Computed values

With r2SCAN, we obtain for BaGe2P2 [#105] a total magnetic moment of 0.00 μB per formula unit. With r2SCAN, we obtain for Ta6O [C2/m] a total magnetic moment of 0.00 μB/formula unit. With HSE06, we obtain for wolframite InTaO4 [P2/c] a magnetic moment of 0.00 μB per formula unit. Calculations on calcium antimonide (CaSb) [#194] with r2SCAN yield a magnetic moment of 0.00 μB/formula unit. With r2SCAN+rVV10, we obtain for KIn5Sb5 [R-3m] a magnetic moment per formula unit of 0.00 μB. With LDA, we obtain for Pt5PbBi intermetallic [#139] a magnetic moment per formula unit of 0.00 μB. With r2SCAN, we obtain for Tc2OsZn intermetallic [#225] (remark: the magnetic order is undecided) a net magnetisation per formula unit of 0.00 Bohr magnetons. With PBEsol, we obtain for lithium cobalt gallium oxide (LiCo2GaO4) [#121] (remark: not the ground state) a magnetic moment of 6.0 μB per formula unit. Calculations on barium chromium nickel oxide (Ba3CrNiO6) [#167] with PBE+U yield a magnetic moment per formula unit of 0.00 μB. Calculations on neodymium copper iron oxide (NdCu3Fe4O12) [#204] with r2SCAN+U (remark: 4f moments left out) yield a magnetic moment of 0.00 μB/formula unit. With rev-vdW-DF2, we obtain for 1T-MnTe2 [#164] a magnetic moment per formula unit of 2.83 μB. Calculations on NiAgIr6 intermetallic [#123] with PBEsol (remark: another spin order may be lower) yield a total magnetic moment of 2.23 μB per formula unit. Calculations on praseodymium indium selenide (PrInSe2) [#38] with HSE06 (remark: another spin order may be lower) yield a magnetic moment per formula unit of 2.02 μB. With r2SCAN, we obtain for cesium titanium vanadium oxide (Cs6TiVO7) [#7] (remark: another spin order may be lower) a net magnetisation per formula unit of 1.01 Bohr magnetons. Calculations on lanthanum rhodium arsenide (LaRhAs) [#194] with r2SCAN yield a net moment per formula unit of 0.00 μB. With PBEsol, we obtain for Pt3PdNi4 intermetallic [#99] a magnetic moment of 4.16 μB per formula unit. Calculations on barium zinc oxide (Ba2ZnO3) [#63] with r2SCAN yield a total spin moment per formula unit of 0.00 μB. With r2SCAN+rVV10, we obtain for PbAlF5 [C2/m] a magnetic moment of 0.00 μB/formula unit. With r2SCAN, we obtain for ScIr2Al intermetallic [#225] a magnetic moment of 0.00 μB per formula unit. With r2SCAN+rVV10, we obtain for SrBeSbH [P3m1] a total magnetic moment of 0.00 μB/formula unit. Calculations on LiVO4C [#14] with r2SCAN+U yield a total spin moment of 2.00 μB per formula unit. Calculations on thallium titanium oxide (Tl2Ti2O5) [#12] with HSE06 yield a magnetic moment of 0.00 μB/formula unit. Calculations on Ag8TaGe7Si8P24 [#8] with r2SCAN yield a net magnetisation per formula unit of 0.00 Bohr magnetons. With r2SCAN, we obtain for indium tungsten oxide (In3WO6) [#8] a total spin moment of 0.00 μB per formula unit.